DFT results

* tetragonal SrTiO₃ [P4mm], Ti_Sr center: DD-RSH-CAM (remark: further charges may be stable; By its imaginary polar vibration the perfect crystal would distort at 0 K, and these numbers are for the undistorted form) trap level Et − Ev (+2/+1) 2.55 eV
* orthorhombic In₂GaAlN₄ [Amm2]: HSE06 hybrid DFT computed energy gap 1.88 eV
* C14H18Cl2HgN2 [P-4b2]: r²SCAN+rVV10 effective mass of electrons 1.80 m_0
* rhombohedral In₃Ga₂Al₂As₇ [R3m]: r2SCAN meta-GGA lowest ω_opt(Γ) (< 0 if imaginary) 30.19 cm⁻¹, average κL at 300 K 16.93 W/m-K, κL perpendicular to c at 300 K 20.17 W/m-K, κL along the c axis at 300 K 10.44 W/m-K, directionally averaged lattice thermal conductivity at 300 K without isotope scattering 17.01 W/m-K